Computed values

At the r2SCAN+rVV10 level, zirconium disilicide (010) on a Ni2In3(0001) substrate shows a work of separation per unit area of 2.39 J m-2, a shortest interatomic distance across the interface of 2.73 angstrom and a contact potential difference of -0.22 eV.

According to r2SCAN+rVV10, magnesium sulfide (100) on an yttrium chromite (001) substrate has a work of separation per unit area of 1.13 J m-2, a shortest interatomic distance across the interface of 2.04 angstrom and an interface dipole potential step ΔV of 0.0497 eV.